{"compound": "Cu3FeCr8Se16", "space_group": "P-4m2", "method": "HSE06", "calculated band gap [eV]": 0.0}
{"compound": "NiCu4Ga", "space_group": "No. 12", "method": "r²SCAN", "shear modulus [GPa]": 52.8, "Young's modulus [GPa]": 143, "Poisson ratio": 0.36, "density [g/cm³]": 9.09, "hydrostatic bulk modulus [GPa]": 165, "universal anisotropy index": 2.5}